DFT results

AsC3Hf2V2 (P63/mmc, hexagonal) (rich: C) was studied in GGA-PBEsol, where its E_surf for the lowest-energy termination of the most easily formed face in the C-rich limit equals 1.00 J/m² and its work function Φ for the most stable facet and termination at the C-rich limit equals 5.50 eV.